Calculated properties

Cu2O(110) grown on MgAl2O4(110)
functional: r2SCAN+rVV10 with HSE06 band edges
hole barrier from the film into the substrate: 3.23 eV
electron barrier from the substrate into the film: -2.08 eV

R-3m Bi2Se3(0001) on P-3m1 MgI2(0001)
functional: r2SCAN+rVV10 with HSE06 band edges
hole barrier from the film into the substrate: 0.938 eV
electron barrier from the substrate into the film: -2.98 eV

Amm2 KNbO3(100) on Fm-3m PbS(100)
functional: r2SCAN+rVV10 with HSE06 band edges
hole barrier from the film into the substrate: -3.05 eV

LuNbO4(110) grown on BaMg2Bi2(10-11), coincidence cell 2
functional: r2SCAN+rVV10 with HSE06 band edges
hole barrier from the film into the substrate: -4.44 eV
electron barrier from the substrate into the film: 0.197 eV

InN(11-20) grown on Sr2Nb2O7(010)
functional: r2SCAN+rVV10 with HSE06 band edges
hole barrier from the film into the substrate: 2.27 eV
electron barrier from the substrate into the film: -1.10 eV

PtGeSe(010) grown on CdZnTe2(001) [zincblende (100)]
functional: r2SCAN+rVV10 with HSE06 band edges
hole barrier from the film into the substrate: 0.0154 eV
electron barrier from the substrate into the film: -0.616 eV

P-4m2 Ga2AsP(100) [zincblende (110)] on Pnma SrSnO3(010), fit 4
functional: r2SCAN+rVV10 with HSE06 band edges
hole barrier from the film into the substrate: 2.54 eV
electron barrier from the substrate into the film: 0.725 eV

Te(10-10) grown on RbSmO2(0001)
functional: r2SCAN+rVV10 with HSE06 band edges
remark: 4f levels left out
hole barrier from the film into the substrate: 0.33 eV
electron barrier from the substrate into the film: -4.15 eV

RbTmO2(10-14) grown on InGaN2(010) [wurtzite (10-10)]
functional: r2SCAN+rVV10 with HSE06 band edges
remark: 4f levels left out
hole barrier from the film into the substrate: -1.48 eV
electron barrier from the substrate into the film: 2.05 eV

KBr(100) grown on Ag2BaSnSe4(001)
functional: r2SCAN+rVV10 with HSE06 band edges
hole barrier from the film into the substrate: -2.64 eV
electron barrier from the substrate into the film: 2.00 eV

I41/amd CaCrO4(101) on F-43m GaAs(110)
functional: r2SCAN+rVV10 with HSE06 band edges
hole barrier from the film into the substrate: -3.37 eV
electron barrier from the substrate into the film: -1.12 eV

TbAsO4(100) grown on La2O2Te(101)
functional: r2SCAN+rVV10 with HSE06 band edges
remark: 4f levels left out
hole barrier from the film into the substrate: -4.53 eV
electron barrier from the substrate into the film: -1.14 eV

P-3m1 La2O3(0001) on F-43m BAs(110), fit 3
functional: r2SCAN+rVV10 with HSE06 band edges
hole barrier from the film into the substrate: -2.69 eV
electron barrier from the substrate into the film: 0.835 eV

KCl(100) grown on CuGaS2(110), coincidence cell 2
functional: r2SCAN+rVV10 with HSE06 band edges
hole barrier from the film into the substrate: -2.89 eV
electron barrier from the substrate into the film: 1.52 eV

CaNb2O4(100) grown on tetragonal BaTiO3(100)
functional: r2SCAN+rVV10 with HSE06 band edges
hole barrier from the film into the substrate: 2.78 eV
electron barrier from the substrate into the film: 1.59 eV

SiO2(100) (I-42d) grown on IrAs3(110)
functional: r2SCAN+rVV10 with HSE06 band edges
hole barrier from the film into the substrate: -4.91 eV
electron barrier from the substrate into the film: 2.19 eV